Simulation summary

Formula  Space group  Theory  Remark  Result
Ca3Pt2Zn2As4  P-3m1  DFT-r2SCAN  -  absorption of a small sphere in water (400 to 700 nm) 13 μm²/μm³; absorption of a small sphere in water (700 to 1350 nm) 7.2 μm²/μm³
Sn2Si2CGe3  Amm2  BLYP  doubtful: it includes the strain energy of another functional's geometry  formation energy 0.42 eV per atom
ZrRh2IrB  P4/mmm  DFT-r2SCAN  -  states at the Fermi level per eV per atom of its element (Zr 4d) 0.002; states at the Fermi level per eV per atom of its element (Rh 4d) 0.040; states at the Fermi level per eV per atom of its element (Ir 5d) 0.061; states at the Fermi level per eV per atom of its element (B 2p) 0.004
SrAu4Zn2Al  R-3m  DFT-r2SCAN  -  mean Bader charge (Sr) 1.45 e; mean Bader charge (Au) -1.07 e; mean Bader charge (Zn) 0.45 e; mean Bader charge (Al) 1.95 e